r2SCAN gives RuIr3B4 in P63/mmc a conventional cell volume of 165.3 Å³, a number of atoms in the cell of 16 and a volume per atom of 10.33 Å³.